Calculated properties

Calculations on interstitial Co in Nb4O5 (P42/nmc, tetragonal) with r²SCAN (remark: may include the filling of a band) yield a binding energy for single-Co insertion of -3.44 eV.